Computed values

Sr2PbB3P3O15 (space group C2) (ε = +3% along [100], all other strain components zero) was studied in HSE06, where its computed min. direct gap equals 6.750 eV.
Pnma BaBr2(001) on I-42d CuGaS2(101) was studied in r²SCAN+rVV10 with HSE06 band edges, where its band offset VBM(BaBr2) − VBM(CuGaS2) equals -1.60 eV and its band offset CBM(BaBr2) − CBM(CuGaS2) equals 1.41 eV.
BaH2TeO2F4 (space group Pmn2_1) was studied in r2SCAN, where its electronic part of the relative permittivity (εel) equals 2.68, its lattice contribution to the static dielectric constant equals 7.69, its refractive index n equals 1.64, its birefringence Δn equals 0.065, its below-bandgap Fresnel reflectance equals 0.058 and its electronic dipole polarizability equals 11.7 Å³ per formula unit.
Within r2SCAN, NiCu5 (space group P-3m1) is found to have a B0 of 174 GPa.
NbV3Mo4 (space group P4/mmm) was studied in r2SCAN, where its average interband dielectric loss factor ε″ over the 800–2500 nm band equals 36.
SrPdGe2 (space group R-3m) was studied in r2SCAN, where its electric field gradient Vzz at Sr equals 0.80 ×10²¹ V/m², its electric field gradient asymmetry η at the strontium nucleus equals 0.00, its absolute value of the nuclear quadrupole coupling constant of strontium equals 5.90 MHz, its max. NQR freq. (Sr) equals 0.984 MHz, its electric field gradient Vzz at Pd equals 4.48 ×10²¹ V/m² and its electric field gradient asymmetry η at the palladium nucleus equals 0.00.
dichromium triselenide (space group R-3m) was studied in r²SCAN+rVV10 shifted to the HSE06 gap, where its long-wavelength index of refraction equals 3.52, its electronic part of the relative permittivity (εel) equals 12.4, its 589 nm refractive index equals 4.76, its long-wavelength Δn equals 0.145, its Δn(589 nm) equals 1.508 and its E_onset (direct absorption, α = 1/μm) equals 1.33 eV.
BiSiF7 (space group P2_1) was studied in r²SCAN + spin-orbit coupling, where its valence-band spin splitting Δv equals 7 meV and its conduction band spin-splitting energy equals 100 meV.